Task: estimate the PBEsol result for a neutral N-on-C antisite (next to 4 Nb and 1 Ti) in TiNbCN (P-6m2) (36-atom cell, from the pure elements).
Answer: E_form -1.62 eV

Q: What does PBEsol give for a neutral missing oxygen atom (site 2 of 5) in lithium uranium molybdenum oxide Li2UMo2O10 (P-1) (30-atom supercell, referenced to the pure elements)?
A: The E_form is 4.95 eV.

Q: What does r2SCAN+rVV10 give for a neutral Ga vacancy (next to 1 In, 2 Se and 1 Te) in a sheet of In2GaTeSe2 (36-atom cell, from the pure elements) (remark: doubtful: it includes the strain energy of another functional's geometry)?
A: The E_form is 2.14 eV.

Q: What does LDA give for a neutral Al-on-In antisite (site 2 of 5) in In5AlN6 (P3m1) (36-atom cell, from the pure elements) (remark: doubtful: it includes the strain energy of another functional's geometry)?
A: The E_form is -2.68 eV.

Task: estimate the LDA+SOC result for a neutral missing copper atom in intermetallic Mg3Y2Cu (R-3m) (24-atom supercell, referenced to the pure elements) (remark: doubtful: it includes the strain energy of another functional's geometry).
Answer: E_form 0.83 eV

Q: What does r2SCAN give for a neutral missing sulfur atom (site 1 of 4) in cadmium zinc sulfide CdZn6S7 (C2) (28-atom supercell, referenced to the pure elements)?
A: The E_form is 3.52 eV.

Q: What does r2SCAN give for a neutral missing mercury atom in Cu2HgGeSeS3 (Cm) (in the mercury-rich limit)?
A: The E_form is 0.65 eV.

Q: What does LDA give for a neutral native germanium interstitial in lanthanum gallium germanide LaGa2Ge2 (P-3m1) (30-atom supercell, referenced to the pure elements) (remark: doubtful: it includes the strain energy of another functional's geometry)?
A: The E_form is 0.65 eV.

Q: What does r2SCAN give for a neutral missing germanium atom in germanium(IV) selenide (I-42d) (supercell of 30 atoms, under germanium-rich conditions)?
A: The E_form is 2.39 eV.

Task: estimate the BLYP result for a neutral Al interstitial in Mg3Ag12Al (P4/mmm) (32-atom cell, from the pure elements) (remark: doubtful: it includes the strain energy of another functional's geometry).
Answer: E_form 3.59 eV

Task: estimate the r2SCAN result for a neutral missing oxygen atom in magnesium zinc oxide MgZn7O8 (P3m1) (Wyckoff 3d, x = 0.5, y = 0.5, z = 0.38, oxygen-rich growth conditions).
Answer: E_form 4.11 eV

Task: estimate the HSE06 result for a neutral cadmium antisite on the germanium site (next to 6 Cd and 3 Yb) in ytterbium cadmium germanide YbCdGe (P31m) (27-atom supercell, referenced to the pure elements) (remark: doubtful: it includes the strain energy of another functional's geometry).
Answer: E_form 0.81 eV